Calculated properties

We ran r2SCAN on HgRhLa in Cmcm, #63 and found that its D(EF) is 0.50 per eV per atom.
We ran r2SCAN on SnCu2Y in P63/mmc, #194 and found that its D(EF) is 0.47 per eV per atom.
We ran r2SCAN on TiSc5 in Cmmm, #65 and found that its D(EF) is 0.89 per eV per atom.
We ran r2SCAN on Pd2La5Ge5 in C2/m, #12 and found that its D(EF) is 0.51 per eV per atom.